Calculated properties

[r²SCAN] Re2W3Al4O21 (Pc, No. 7): highest magnetic moment on any atom = 0.22 Bohr magnetons, magnetization = 0.02 T, magnitude of the spin polarisation of the Fermi-level density of states = 9 %, energy of the lowest non-ferromagnetic order relative to the ferromagnetic state = 12 meV per magnetic atom
[PET-MAD-S 1.6 (machine-learned potential)] Si4GeSn3 (P3m1, No. 156), (0001) in-plane biaxial strain of -1.6%: energy relative to the unstrained structure = 5.661 meV atom⁻¹, mean in-plane stress σ_∥ (positive = tensile) = -2.249 GPa